First-principles data

## Bi2O2(TeO3) (Aem2), Sb on Te's site
r2SCAN+rVV10 with HSE06 band edges results
(1+/1−) charge transition level above the VBM: 1.03 eV
(1+/1−) charge transition level below the CBM: 2.11 eV

## BiCdS₂Br (C2/m), S vacancy defect (VS), lattice site 4i, frac. coords [0.36, 0, 0.95]
DD-RSH-CAM results
remark: further charges may be stable
(2+/0) charge transition level above the VBM: 1.79 eV
(2+/0) charge transition level below the CBM: 1.07 eV

## matlockite-type strontium fluorochloride (P4/nmm), Cl-on-F antisite (ClF)
r2SCAN with HSE06 band edges results
remark: further charges may be stable
(1+/0) charge transition level above the VBM: 1.39 eV
(1+/0) charge transition level below the CBM: 5.98 eV

## Al2Sn(BO3)2F2 (I41/amd), B vacancy
DD-RSH-CAM results
(2+/1+) charge transition level above the VBM: 0.52 eV
(2+/1+) charge transition level below the CBM: 6.85 eV
(1−/2−) charge transition level above the VBM: 3.66 eV
(1−/2−) charge transition level below the CBM: 3.71 eV